Simulation summary

Hf₂Co₃Ir (R-3m); r2SCAN; energy above hull 36 meV/atom; cohesive energy 6.15 eV/atom; states at Fermi level 0.58 per eV per atom; unenhanced Sommerfeld coefficient 8.22 mJ/(mol K²); density 13.77 g/cm³; formation energy with spin-orbit coupling -0.484 eV/atom
Mg₂ZrVN₄ (P2/m); PBEsol+DMFT; electronic heat capacity coefficient γ 12.032 mJ/(mol K²)
WMo₃Te₂Se₂S₄ (P3m1); r2SCAN+rVV10; vibrational entropy (50 K) 25 J/(mol K); vibrational entropy (100 K) 90 J/(mol K); vibrational entropy (200 K) 222 J/(mol K); vibrational entropy (298 K) 323 J/(mol K); vibrational entropy (600 K) 520 J/(mol K); vibrational entropy (1000 K) 670 J/(mol K)
K₃Mn₂S₄ (C2/c); r2SCAN+rVV10; energy above hull 14 meV/atom; cohesive energy 3.71 eV/atom; states at Fermi level 0.18 per eV per atom; unenhanced Sommerfeld coefficient 3.78 mJ/(mol K²); density 2.59 g/cm³
MgCdO2 (I-42d); PBEsol; lowest optical phonon at the zone centre (negative if imaginary) 96.31 cm⁻¹; mean linear thermal expansion coefficient at 300 K 3.359 10⁻⁶/K; mean Grüneisen parameter at 300 K 0.479; heat capacity at constant pressure at 300 K 79.36 J/(mol K); entropy at 298.15 K 89.04 J/(mol K)
BaRh2Si (Pmmn); r2SCAN; energy above hull 57 meV/atom; cohesive energy 5.06 eV/atom; states at Fermi level 0.35 per eV per atom; unenhanced Sommerfeld coefficient 3.28 mJ/(mol K²); density 7.34 g/cm³
K₂CrPN₄ (I-4); r2SCAN; energy above hull 31 meV/atom; cohesive energy 4.07 eV/atom; states at Fermi level 0.07 per eV per atom; unenhanced Sommerfeld coefficient 1.44 mJ/(mol K²); density 3.17 g/cm³
Zr3VTe8 (R-3m), sheet, 2 layers; PBEsol+DMFT; electronic heat capacity coefficient γ 57.67 mJ/(mol K²)
Ba₂Pt₆InAs (R-3m); r2SCAN; energy above hull 73 meV/atom; cohesive energy 5.06 eV/atom; states at Fermi level 0.48 per eV per atom; unenhanced Sommerfeld coefficient 11.4 mJ/(mol K²); density 11.76 g/cm³; formation energy with spin-orbit coupling -0.677 eV/atom
CsSrMn2Cl8 (P-3); r2SCAN+U+rVV10; energy above hull 138 meV/atom; states at Fermi level 0.67 per eV per atom; unenhanced Sommerfeld coefficient 18.8 mJ/(mol K²); density 2.87 g/cm³
Ba₂CuF₆ (Cmce); r2SCAN; vibrational entropy (50 K) 30.6 J/(mol K); vibrational entropy (100 K) 91.8 J/(mol K); vibrational entropy (200 K) 198.9 J/(mol K); vibrational entropy (298 K) 275.4 J/(mol K); vibrational entropy (600 K) 423.0 J/(mol K); vibrational entropy (1000 K) 536.4 J/(mol K)
non-crystalline Fe₀.₇₄Co₀.₀₇Nb₀.₀₆B₀.₁₃; r2SCAN (remark: a learned potential made the glass); vibrational entropy at 300 K 3.19 k_B per atom; zero-point energy 44.5 meV/atom
La3FeC3 (Cmcm); PBEsol+DMFT; electronic heat capacity coefficient γ 14.217 mJ/(mol K²)
Hf₂Fe (I4/mcm); r2SCAN; energy above hull 125 meV/atom; cohesive energy 5.80 eV/atom; states at Fermi level 0.84 per eV per atom; unenhanced Sommerfeld coefficient 5.91 mJ/(mol K²); density 12.62 g/cm³; formation energy with spin-orbit coupling -0.012 eV/atom
CrPt5 (P4/mmm), +1% biaxial strain in the (001) plane, other dimensions held; PBEsol+DMFT; electronic heat capacity coefficient γ 30.900 mJ/(mol K²)
Ni₅AlB₂ (Immm); r2SCAN; energy above hull 86 meV/atom; cohesive energy 5.22 eV/atom; states at Fermi level 0.42 per eV per atom; unenhanced Sommerfeld coefficient 7.92 mJ/(mol K²); density 7.13 g/cm³
BaYFe₄P₄ (P4/mmm), P = 3 GPa; PBEsol+DMFT; electronic heat capacity coefficient γ 19.94 mJ/(mol K²)
Ag2Ga3Sn (Cmcm); r2SCAN; energy above hull 113 meV/atom; cohesive energy 2.81 eV/atom; states at Fermi level 0.34 per eV per atom; unenhanced Sommerfeld coefficient 4.86 mJ/(mol K²); density 7.81 g/cm³; formation energy with spin-orbit coupling 0.107 eV/atom
VCoGe (I4mm); PBEsol+DMFT; electronic heat capacity coefficient γ 7.506 mJ/(mol K²)
Ta–Si–N glass (60 at.% Ta, 20 at.% Si and 20 at.% N); r2SCAN (remark: a learned potential made the glass; some cells are partly ordered); vibrational entropy at 300 K 3.46 k_B per atom; zero-point energy 46.4 meV/atom
Y₆As₂P₃Te (C2/m); r2SCAN; energy above hull 13 meV/atom; cohesive energy 5.41 eV/atom; states at Fermi level 0.17 per eV per atom; unenhanced Sommerfeld coefficient 4.8 mJ/(mol K²); density 5.11 g/cm³; formation energy with spin-orbit coupling -1.832 eV/atom
Sc₃Pt₈In₁₉ (P6₃/mmc), element: Sc; a learned potential, harmonic, on a structure that the potential relaxed and DFT didn't; ratio of the lowest phonon gap's upper edge to its lower (1 if there is no gap) by a learned potential 1; zero-point energy by a learned potential 21.8 meV per atom; vibrational entropy at 298 K by a learned potential 1269 J/(mol K); mean frequency of Sc's vibrations by a learned potential 135 cm⁻¹; root-mean-square displacement of Sc along one axis at 298 K by a learned potential 0.127 Å
CaRu₂ (P6₃/mmc); r2SCAN; energy above hull 67 meV/atom; cohesive energy 4.82 eV/atom; states at Fermi level 1.14 per eV per atom; unenhanced Sommerfeld coefficient 8.04 mJ/(mol K²); density 7.62 g/cm³
NiSnSe (P2₁3); r2SCAN; energy above hull 14 meV/atom; cohesive energy 3.83 eV/atom; states at Fermi level 0.19 per eV per atom; unenhanced Sommerfeld coefficient 1.35 mJ/(mol K²); density 7.65 g/cm³; formation energy with spin-orbit coupling -0.345 eV/atom